[r2SCAN+U] MnSe2O5 (#60): largest atomic moment = 4.27 μB, magnetisation = 0.00 T, lead of parallel spins over the best other order = -3 meV per magnetic atom